First-principles data

Crystal & Space group & Theory & Result \\
\hline
Na$_3$NbS$_4$ & P-43m, no. 215 & SevenNet-l3i5 (machine-learned potential) & cell volume (8 atoms) 330.1 Å³; volume per atom 41.27 Å³ \\
CoRhAs & F-43m, no. 216 & DFT-r2SCAN & unit cell volume 172.4 Å³; number of formula units Z 4; volume per atom 14.37 Å³ \\
Cu$_2$NiO$_3$ & Pmmn, no. 59 & r²SCAN+U & cell volume V (12 atoms) 117.8 Å³ \\
TiMnIrSn & F-43m & HISS+SOC & unit-cell volume (Z = 4) 234.7 Å³; volume per atom 14.67 Å³ \\
KBiO2 & C2/c & DFT-r2SCAN & unit-cell volume (Z = 4) 305.9 Å³ \\
IrPdSi$_2$ & Pmn2$_1$, no. 31 & PET-MAD-S 1.6 (machine-learned potential) & cell volume (8 atoms) 115.3 Å³ \\
BaRa$_3$Te$_4$ & Pm-3m, no. 221 & DFT-r2SCAN & unit cell volume (Z = 1) 376.2 Å³ \\
Na$_2$HgBi & Fm-3m, no. 225 & r²SCAN+rVV10 & volume of the unit cell 408.5 Å³; number of formula units Z 4 \\